First-principles data

Q: What does r2SCAN give for Y10PtAl3 (P63/mmc)?
A: The volume of the unit cell (Z = 2) is 784.3 Å³ and the volume per atom is 28.01 Å³.

Q: What does PBEsol+SOC give for cubic LaYAgZn (F-43m)?
A: The volume of the unit cell is 389.5 Å³ and the number of atoms in the cell is 16.

Task: estimate the r2SCAN+rVV10 result for cubic La3IrCl3 (I4_132).
Answer: volume of the unit cell (56 atoms) 1666 Å³

Q: What does HSE06+D3 give for scheelite-type NH4IO4?
A: The volume of the unit cell is 444.4 Å³ and the number of atoms in the cell is 40.

Task: estimate the PBEsol result for tetragonal Pb2STe (I-42d).
Answer: volume of the unit cell 641.1 Å³ and number of formula units Z 4

Task: estimate the PBEsol result for orthorhombic HfV2C (Cmcm).
Answer: volume of the unit cell 198.3 Å³ and number of formula units Z 4

Task: estimate the r2SCAN result for trigonal Mo3ReSi8 (P3_221).
Answer: volume of the unit cell 476.6 Å³ and number of formula units Z 3

Q: What does WC give for cubic copper(I) selenide (Pn-3m)?
A: The volume of the unit cell (6 atoms) is 135.2 Å³.

Task: estimate the r2SCAN+rVV10 result for orthorhombic C3H10N2TeZn (Pbcm).
Answer: volume of the unit cell (Z = 4) 697.7 Å³ and volume per atom 10.26 Å³

Q: What does r2SCAN give for monoclinic BaNdInO4 (P2_1/c)?
A: The volume of the unit cell (Z = 4) is 448.0 Å³ and the volume per atom is 16.00 Å³.

Q: What does PET-OMat-S (machine-learned potential) give for monoclinic Nb4AsP3 (C2)?
A: The volume of the unit cell is 265.6 Å³ and the number of formula units Z is 2.

Task: estimate the r2SCAN result for monoclinic Ba2SrLaO4 (P2/m).
Answer: volume of the unit cell (Z = 1) 151.5 Å³

Q: What does PBE give for aluminum nitride?
A: The volume of the unit cell is 42.67 Å³, the number of atoms in the cell is 4 and the volume per atom is 10.67 Å³.

Task: estimate the LDA result for 3R-molybdenum disulfide.
Answer: volume of the unit cell (hexagonal axes, Z = 3) 151.5 Å³

Task: estimate the r2SCAN result for tetragonal In4N2PAs (I-42m).
Answer: volume of the unit cell 332.1 Å³ and number of atoms in the cell 16

Task: estimate the HSE03 result for MnCo2Sn (P4/mmm) (remark: doubtful).
Answer: volume of the unit cell (4 atoms) 58.15 Å³ and volume per atom 14.54 Å³

Task: estimate the LDA result for trigonal HfTaNbC3 (P3m1).
Answer: volume of the unit cell (Z = 1) 67.17 Å³

Q: What does revPBE give for mercury indium sulfide thiospinel?
A: The volume of the unit cell is 1384 Å³ and the number of formula units Z is 8.

Q: What does r2SCAN+D4 give for monoclinic AgSbO2 (C2/c)?
A: The volume of the unit cell is 254.8 Å³ and the number of formula units Z is 4.

Task: estimate the PET-OMat-S (machine-learned potential) result for Cd2Zn2SeS3 (Fmm2).
Answer: volume of the unit cell 764.1 Å³ and number of formula units Z 4

Task: estimate the SevenNet-l3i5 (machine-learned potential) result for AuBiF4 (Cmmm) (remark: doubtful: it relaxed to a cell whose proportions differ from the given one's by over 8%).
Answer: volume of the unit cell (Z = 2) 271.2 Å³

Q: What does AM05 give for orthorhombic Cs4CuAu2Ag (Pmm2)?
A: The volume of the unit cell is 311.3 Å³, the number of atoms in the cell is 8 and the volume per atom is 38.91 Å³.

Q: What does PBEsol give for monoclinic Sc5YN6 (P2/m)?
A: The volume of the unit cell is 140.1 Å³ and the number of atoms in the cell is 12.

Q: What does r2SCAN+rVV10 give for cubic Ir2Au (Fd-3m)?
A: The volume of the unit cell is 390.7 Å³ and the number of formula units Z is 8.